Calculated properties

MS2 gives cubic KSrAs in No. 216 a unit cell volume of 432.5 Å³, a number of formula units Z of 4 and a volume per atom of 36.04 Å³.

DFT (r2SCAN) predicts that Al11O15N in P1 has a volume of the unit cell (Z = 1) of 247.9 Å³.

MS2 predicts that zinc-blende VN in No. 216 has a unit cell volume (Z = 4) of 86.47 Å³.

DFT (r2SCAN) predicts that tetragonal Sn<sub>4</sub>HgSe<sub>5</sub> in No. 87 has a volume of the unit cell (20 atoms) of 531.6 Å³ and a volume per atom of 26.58 Å³.

r²SCAN+rVV10 gives vacancy-ordered double perovskite Rb<sub>2</sub>PtBr<sub>6</sub> a conventional cell volume of 1106 Å³ and a number of atoms in the cell of 36.

DFT (r2SCAN) gives monoclinic MgRuO<sub>4</sub> in No. 14 a volume of the unit cell (12 atoms) of 128.3 Å³.

PET-OMat-S (machine-learned potential) predicts that orthorhombic MgCd<sub>2</sub>Se<sub>2</sub>Te in No. 44 has a volume of the unit cell of 372.9 Å³ and a number of formula units Z of 2.

DFT-PBEsol gives xenotime-type GdAsO<sub>4</sub> a volume of the unit cell of 322.9 Å³, a number of formula units Z of 4 and a volume per atom of 13.46 Å³.

DFT (LDA) predicts that triclinic C<sub>4</sub>H<sub>10</sub>Se in No. 1 has a volume of the conventional unit cell (30 atoms) of 246.8 Å³ and a volume per atom of 8.228 Å³.

DFT-PBEsol gives monoclinic SnGe<sub>7</sub>Si<sub>4</sub> in No. 8 a conventional cell volume of 543.3 Å³ and a number of atoms in the cell of 24.

DFT (r2SCAN) predicts that TaNb2C2 in Immm has a cell volume V of 130.5 Å³ and a number of atoms in the cell of 10.

DFT-PBE predicts that hexagonal ZrFe<sub>6</sub>Ge<sub>6</sub> in No. 191 has a conventional cell volume of 180.5 Å³ and a number of atoms in the cell of 13.

DFT (r2SCAN) gives Ag5AuIn2 in I4/mmm a cell volume V (16 atoms) of 293.7 Å³.

r²SCAN+rVV10 predicts that cubic Ac<sub>2</sub>MgIr in No. 225 has a volume of the conventional unit cell (16 atoms) of 452.2 Å³ and a volume per atom of 28.26 Å³.

r²SCAN+U predicts that CaCo4O5 in C2/m has a volume of the unit cell (Z = 2) of 207.8 Å³ and a volume per atom of 10.39 Å³.

DFT-PBEsol predicts that cubic Nb<sub>6</sub>NiPt in No. 200 has a volume of the unit cell (8 atoms) of 131.3 Å³.